Simulation summary

Compound, Space group, Case, Functional, Remark, Result
Fe₂MnPt, I4̄m2, cell parameters taken from MoFe₂Pt, PBEsol+DMFT, -, maximum PM-phase persistent d-shell moment 3.208 μB; highest instantaneous on-site magnetic moment of the d electrons 3.477 μB
RuScZn₂, I4/mmm, -, PBEsol+DMFT, -, maximum PM-phase persistent d-shell moment 0.083 μB; highest instantaneous on-site magnetic moment of the d electrons 1.392 μB; ratio of the quasiparticle effective mass to the band mass 1.095
Co₆IrPt, P6̄m2, "neutral Co vacancy (site 1 of 2), 24-atom simulation cell", PBEsol+DMFT, -, maximum PM-phase persistent d-shell moment 0.982 μB; highest instantaneous on-site magnetic moment of the d electrons 1.705 μB
YVSe4, I41/a, -, PBEsol+DMFT, -, maximum PM-phase persistent d-shell moment 0.091 μB; highest instantaneous on-site magnetic moment of the d electrons 1.779 μB
Ba₂CoIn, R3m, -, PBEsol+DMFT, -, maximum PM-phase persistent d-shell moment 0.623 μB; highest instantaneous on-site magnetic moment of the d electrons 1.505 μB; ratio of the quasiparticle effective mass to the band mass 1.473
As₂Hf₆Mn, P6̄2m, -, PBEsol+DMFT, -, maximum PM-phase persistent d-shell moment 0.753 μB; highest instantaneous on-site magnetic moment of the d electrons 2.077 μB; ratio of the quasiparticle effective mass to the band mass 1.229
rhombohedral perovskite LaNiO₃, -, "Li replacing Ni, site fraction 1/8", PBEsol+DMFT, doubtful: the result may owe much to the strain of another method's geometry, maximum PM-phase persistent d-shell moment 0.852 μB; highest instantaneous on-site magnetic moment of the d electrons 1.427 μB
IrNiSi, P4/nmm, -, PBEsol+DMFT, -, maximum PM-phase persistent d-shell moment 0.087 μB; highest instantaneous on-site magnetic moment of the d electrons 0.985 μB; ratio of the quasiparticle effective mass to the band mass 1.148
Te₂V, P6₃mc, P = 0.5 GPa, PBEsol+DMFT, -, maximum PM-phase persistent d-shell moment 0.897 μB; highest instantaneous on-site magnetic moment of the d electrons 2.105 μB; ratio of the quasiparticle effective mass to the band mass 1.844
Pt₂SSe₅V, P3m1, -, PBEsol+DMFT, -, maximum PM-phase persistent d-shell moment 1.561 μB; highest instantaneous on-site magnetic moment of the d electrons 2.238 μB; ratio of the quasiparticle effective mass to the band mass 2.273
SrIrRh2Ga4, R-3m, "Na substituting for Sr, 1 in 4", PBEsol+DMFT, -, maximum PM-phase persistent d-shell moment 0.039 μB; highest instantaneous on-site magnetic moment of the d electrons 1.165 μB
Ru₆SiZn, P4/mmm, cell parameters taken from Fe₆ZnSi, PBEsol+DMFT, -, maximum PM-phase persistent d-shell moment 0.385 μB; highest instantaneous on-site magnetic moment of the d electrons 1.595 μB; ratio of the quasiparticle effective mass to the band mass 1.343
ZrNbNi2Ge4, P4mm, -, PBEsol+DMFT, -, maximum PM-phase persistent d-shell moment 0.158 μB; highest instantaneous on-site magnetic moment of the d electrons 1.736 μB
FeB-type SiTi, Pnma, -, PBEsol+DMFT, -, maximum PM-phase persistent d-shell moment 0.105 μB; highest instantaneous on-site magnetic moment of the d electrons 1.637 μB; ratio of the quasiparticle effective mass to the band mass 1.139
Ni₂Rh₃, I4/mmm, "Au replacing Rh (next to 4 Ni and 8 Rh), site fraction 1/15", PBEsol+DMFT, -, maximum PM-phase persistent d-shell moment 0.228 μB; highest instantaneous on-site magnetic moment of the d electrons 1.301 μB
Al₂Cu₃NiO₆, C2/m, -, PBEsol+DMFT, -, maximum PM-phase persistent d-shell moment 1.774 μB; highest instantaneous on-site magnetic moment of the d electrons 1.835 μB
NbNi₈, I4/mmm, "(100) surface, 3.7-Å-thick slab", PBEsol+DMFT, -, maximum PM-phase persistent d-shell moment 0.520 μB; highest instantaneous on-site magnetic moment of the d electrons 1.767 μB; ratio of the quasiparticle effective mass to the band mass 2.384
Ba2Cu2NiO2Se2, I4/mmm, -, PBEsol+DMFT, -, maximum PM-phase persistent d-shell moment 1.345 μB; highest instantaneous on-site magnetic moment of the d electrons 1.522 μB
IrLiSnTi, F4̄3m, cell parameters taken from LiHfIrSn, PBEsol+DMFT, -, maximum PM-phase persistent d-shell moment 0.042 μB; highest instantaneous on-site magnetic moment of the d electrons 1.610 μB
MgMn₂Rh₃, P4/mmm, -, PBEsol+DMFT, -, maximum PM-phase persistent d-shell moment 3.792 μB; highest instantaneous on-site magnetic moment of the d electrons 3.926 μB
YCoSb2, P4/nmm, -, PBEsol+DMFT, -, maximum PM-phase persistent d-shell moment 0.619 μB; highest instantaneous on-site magnetic moment of the d electrons 1.485 μB; ratio of the quasiparticle effective mass to the band mass 2.122
B₄FePt₃, Pmm2, cell parameters taken from FeNi₃B₄, PBEsol+DMFT, -, maximum PM-phase persistent d-shell moment 0.289 μB; highest instantaneous on-site magnetic moment of the d electrons 1.621 μB; ratio of the quasiparticle effective mass to the band mass 1.265
Ni₂SbZr₂, P4/mbm, -, PBEsol+DMFT, -, maximum PM-phase persistent d-shell moment 0.028 μB; highest instantaneous on-site magnetic moment of the d electrons 1.011 μB; ratio of the quasiparticle effective mass to the band mass 1.074
Ti3S2Se4, P3m1, -, PBEsol+DMFT, -, maximum PM-phase persistent d-shell moment 0.077 μB; highest instantaneous on-site magnetic moment of the d electrons 1.475 μB; ratio of the quasiparticle effective mass to the band mass 1.096
Ge₄MoNi₂Zr, P4mm, -, PBEsol+DMFT, -, maximum PM-phase persistent d-shell moment 0.137 μB; highest instantaneous on-site magnetic moment of the d electrons 1.756 μB; ratio of the quasiparticle effective mass to the band mass 1.270
Ni₂Pd₇, Fmmm, -, PBEsol+DMFT, -, maximum PM-phase persistent d-shell moment 0.788 μB; highest instantaneous on-site magnetic moment of the d electrons 1.058 μB
NbS₃Se₅W₃, P3m1, -, PBEsol+DMFT, -, maximum PM-phase persistent d-shell moment 0.215 μB; highest instantaneous on-site magnetic moment of the d electrons 1.706 μB; ratio of the quasiparticle effective mass to the band mass 1.119
S₃Se₃Sn₂Ti, R3, -, PBEsol+DMFT, -, maximum PM-phase persistent d-shell moment 0.000 μB; highest instantaneous on-site magnetic moment of the d electrons 1.424 μB
Cu₃Ni₃V₂, Pmmm, uniaxial strain ∥ [010]: +3.6%, PBEsol+DMFT, -, maximum PM-phase persistent d-shell moment 2.062 μB; highest instantaneous on-site magnetic moment of the d electrons 2.638 μB
Cr₂Mn₂Ta₇V, I4mm, -, PBEsol+DMFT, -, maximum PM-phase persistent d-shell moment 0.266 μB; highest instantaneous on-site magnetic moment of the d electrons 1.897 μB; ratio of the quasiparticle effective mass to the band mass 1.170
D019 Fe₃Ga, -, "biaxial ε_∥ = -2%, (0001) plane", PBEsol+DMFT, -, maximum PM-phase persistent d-shell moment 1.370 μB; highest instantaneous on-site magnetic moment of the d electrons 2.133 μB; ratio of the quasiparticle effective mass to the band mass 3.503
Pt₅V, P4/mmm, -, PBEsol+DMFT, -, maximum PM-phase persistent d-shell moment 0.281 μB; highest instantaneous on-site magnetic moment of the d electrons 1.900 μB; ratio of the quasiparticle effective mass to the band mass 1.072